DFT results

According to r²SCAN, Sc5CS5 (C2/m) has an elastic stiffness C44 of 53.6 GPa, an elastic stiffness C55 of 75.6 GPa, an elastic stiffness C66 of 60.8 GPa, an elastic stiffness C15 of -16.2 GPa, an elastic stiffness C25 of 3.2 GPa and an elastic stiffness C35 of 7.2 GPa.

According to r²SCAN, tetragonal In3Sr2Ba (P4/mmm) has an elastic stiffness C11 of 39.6 GPa, an elastic stiffness C12 of 23.4 GPa, an elastic stiffness C13 of 23.3 GPa, an elastic stiffness C33 of 41.6 GPa, an elastic stiffness C44 of 28.7 GPa and an elastic stiffness C66 of 29.8 GPa.

At the r²SCAN level, orthorhombic Zr3MgSc2 (Cmcm) shows an elastic stiffness C11 of 93.7 GPa, an elastic stiffness C12 of 56.4 GPa, an elastic stiffness C13 of 57.8 GPa, an elastic stiffness C22 of 87.3 GPa, an elastic stiffness C23 of 55.6 GPa and an elastic stiffness C33 of 88.9 GPa.

According to r²SCAN, monoclinic SnAg3P7 (P2_1/m) has an elastic stiffness C11 of 134 GPa, an elastic stiffness C12 of 45.8 GPa, an elastic stiffness C13 of 40.4 GPa, an elastic stiffness C22 of 128 GPa, an elastic stiffness C23 of 32.5 GPa and an elastic stiffness C33 of 157 GPa.

According to r2SCAN+U, KMo3O6(PO4)2 (P21/m) has an elastic stiffness C44 of 16.5 GPa, an elastic stiffness C55 of 27.9 GPa, an elastic stiffness C66 of 8.6 GPa, an elastic stiffness C15 of -10.5 GPa, an elastic stiffness C25 of -4.6 GPa and an elastic stiffness C35 of -30.8 GPa.

According to r²SCAN, tetragonal GaNi3Y2Si4 (P-4m2) has an elastic stiffness C11 of 232 GPa, an elastic stiffness C12 of 64.3 GPa, an elastic stiffness C13 of 112 GPa, an elastic stiffness C33 of 202 GPa, an elastic stiffness C44 of 81.3 GPa and an elastic stiffness C66 of 64.0 GPa.

According to r²SCAN, monoclinic NbHf5C6 (C2/m) has an elastic stiffness C11 of 529 GPa, an elastic stiffness C12 of 120 GPa, an elastic stiffness C13 of 125 GPa, an elastic stiffness C22 of 529 GPa, an elastic stiffness C23 of 126 GPa and an elastic stiffness C33 of 522 GPa.

At the r²SCAN level, cubic GaMg23Y6 (Fm-3m) shows an elastic stiffness C11 of 63.7 GPa, an elastic stiffness C12 of 33.7 GPa and an elastic stiffness C44 of 37.6 GPa.